Simulation summary

Rh3Si2 (P-3m1, no. 164) was studied in LAK, where its unit-cell volume equals 71.51 Å³, its number of atoms in the cell equals 5 and its volume per atom equals 14.30 Å³.